La3CuO6 (lanthanum copper oxide) [P2/m] / Boltzmann equation in the hybrid HSE06 / share of the lattice thermal conductivity that is tunnelling between modes in HSE06 at 300 K 7.00 % / ratio of the best direction's lattice thermal conductivity to the worst's at 300 K by the Boltzmann equation in HSE06 1.29 / lattice thermal conductivity in its worst direction at 300 K by the Boltzmann equation in HSE06 4.20 W/(m K) / mean width of the phonons, as a share of their frequency, in HSE06 at 300 K 2.5 % / mean lattice thermal conductivity at 300 K by the Boltzmann equation in HSE06 4.93 W/(m K)